Computed values

r²SCAN run on SrEuTl2 (space group P4/mmm), 151Eu Mössbauer spectrum finished: isomer shift against EuF3 (Eu) = -8.6 mm/s, quadrupole coupling (Eu) = 3.03 mm/s, field gradient Vzz (Eu) = 2.41 ×10²¹ V/m², field gradient's asymmetry (Eu) = 0.12
r²SCAN run on K2EuP4O12 (space group I-4, No. 82), 151Eu nuclear gamma resonance (NGR) spectrum finished: isomer shift against EuF3 (Eu) = -14.7 mm/s, quadrupole coupling (Eu) = 0.75 mm/s, field gradient Vzz (Eu) = 0.60 ×10²¹ V/m², field gradient's asymmetry (Eu) = 0.00